Simulation summary

| crystal | symmetry | theory | result |
|---|---|---|---|
| Re1 S3 Se1 W1 | P3m1, #156 | vdW-DF | cell volume (Z = 1) 121.9 Å³ |
| bcc copper | - | r2SCAN meta-GGA | unit-cell volume 23.03 Å³; number of atoms in the cell 2; volume per atom 11.51 Å³ |
| Sc4TeSe5 | C2 | r2SCAN meta-GGA | cell volume V 507.2 Å³; number of formula units Z 2; volume per atom 25.36 Å³ |
| Mo1 Na2 Se4 | P-62m, #189 | DFT (PBE) | cell volume V (Z = 3) 497.1 Å³ |
| YMnAl2 | Cmcm | PET-OMat-S (machine-learned potential) | unit cell volume (16 atoms) 302.6 Å³ |
| C3 Ge1 Hf5 Ta1 | P3m1, #156 | r2SCAN meta-GGA | cell volume V 160.8 Å³; number of formula units Z 1; volume per atom 16.08 Å³ |
| Fe5 K3 O24 P6 | C2/c, #15 | r²SCAN+U | cell volume V 2166 Å³; number of atoms in the cell 152; volume per atom 14.25 Å³ |
| 4H-zinc sulfide | - | PET-OMat-S (machine-learned potential) | volume of the conventional unit cell (Z = 4) 161.7 Å³ |
| As2 Ba2 Zn1 | Ibam, #72 | DFT (PBEsol) | conventional cell volume (20 atoms) 591.0 Å³ |
| LiBi3O4I2 | Cmcm | r²SCAN+D4 | cell volume 830.4 Å³; number of formula units Z 4 |
| H2 La2 Se1 Te1 | P-6m2, #187 | r²SCAN+rVV10 | cell volume V (Z = 1) 127.3 Å³ |
| TiNbZn4 | F-43m | PET-MAD-S 1.6 (machine-learned potential) | volume of the conventional unit cell (24 atoms) 351.4 Å³ |
| LuHfSbO6 | P312 | r²SCAN+D3(BJ)-ATM | conventional cell volume 114.9 Å³; number of formula units Z 1 |
| BiAsSeTe2 | R3m | PBE+D3(BJ) | cell volume V (hexagonal axes) 423.4 Å³; number of formula units Z 3; volume per atom 28.23 Å³ |
| HfZr3O8 | P-4m2 | r²SCAN+D3(BJ) | unit cell volume 133.7 Å³; number of atoms in the cell 12; volume per atom 11.14 Å³ |
| TiGeSi | Fdd2 | PET-MAD-S 1.6 (machine-learned potential) | unit cell volume (Z = 8) 356.1 Å³; volume per atom 14.84 Å³ |
| Cl2 Hf1 Se2 | P-1, #2 | rVV10 | volume of the conventional unit cell (10 atoms) 255.3 Å³ |
| C6 Na1 Sn2 Ta7 | P-3m1, #164 | r2SCAN meta-GGA | conventional cell volume 220.8 Å³; number of atoms in the cell 16; volume per atom 13.80 Å³ |
| MoGeSi | P4/nmm | r2SCAN meta-GGA | volume of the conventional unit cell 85.26 Å³; number of atoms in the cell 6; volume per atom 14.21 Å³ |
| F6 Mn1 Ru1 | R-3, #148 | r2SCAN meta-GGA | volume of the unit cell (hexagonal axes, Z = 3) 311.3 Å³ |
| Ba1 Mg3 O4 | Cmmm, #65 | BEEF-vdW | unit cell volume (Z = 2) 205.3 Å³ |
| Na4AuI2Cl | P2/m | DFT-LDA | volume of the unit cell 211.3 Å³; number of formula units Z 1 |
| CaCu5-type LaCo5 | - | MACE-MPA-0 (machine-learned potential) | unit cell volume 87.53 Å³; number of formula units Z 1 |
| Al4 Co1 Cu2 Rh1 | Cmm2, #35 | PET-OMat-S (machine-learned potential) | unit cell volume (16 atoms) 208.9 Å³; volume per atom 13.06 Å³ |